PET-OMat-S (machine-learned potential) run on Sc2InGaN4 (P21/m) finished: unit-cell volume = 184.1 Å³, number of formula units Z = 2
r²SCAN+U run on A-site-ordered perovskite YCu3Fe4O12 finished: volume of the conventional unit cell = 399.6 Å³, number of atoms in the cell = 40
PET-OMat-S (machine-learned potential) run on HfZrO4 (R-3m) finished: conventional cell volume (hexagonal axes) = 198.3 Å³, number of atoms in the cell = 18, volume per atom = 11.02 Å³
PET-OMat-S (machine-learned potential) run on Pd3Ni3Ag2AuSn6 (R3) finished: unit cell volume (hexagonal axes, Z = 3) = 838.1 Å³
DFT-r2SCAN run on Mg2Zr7O16 (P-1) finished: unit cell volume = 585.0 Å³, number of atoms in the cell = 50
DFT-r2SCAN run on Ti4MoC4 (I4/m) finished: unit cell volume = 200.9 Å³, number of formula units Z = 2, volume per atom = 11.16 Å³
r²SCAN+rVV10 run on AcSBr (F-43m) finished: unit cell volume (12 atoms) = 373.0 Å³, volume per atom = 31.08 Å³
DFT-HSE06 run on TaVNi6 (Cmmm) finished: volume of the unit cell = 182.1 Å³, number of atoms in the cell = 16, volume per atom = 11.38 Å³